Crystal & Space group & Case & expt. & Theory & Calculated band gap [eV] \\
\hline
ordered Mg₀.₈Zn₀.₂S & R3m, rhombohedral & - & - & TM & 2.86 \\
Ag₂POF₅ & Imm2, orthorhombic & - & - & DD-PBE0 & 6.40 \\
HfZrGe2O8 & I-4 & - & - & r²SCAN & 4.73 \\
Al₂AgCuCo₄ & Cmmm, orthorhombic & - & - & mBEEF & 0.00 \\
Al₄Ni₃Fe & P4/mmm, tetragonal & -2.4% (100) biaxial strain & - & HSE & 0.00 \\
FeLa₂C₂ & Pnma, orthorhombic & - & - & HSE & 0.00 \\
hexagonal CdSe & - & under uniaxial strain of +1.2% in the [11̄00] direction & unstrained CdSe (P63mc): band gap 1.7 eV (300 K) & DD-r²SCANH & 1.89 \\
Bi₂Fe₂Al₂O₉ & Pbam, orthorhombic & random alloy & - & HSE & 3.76 \\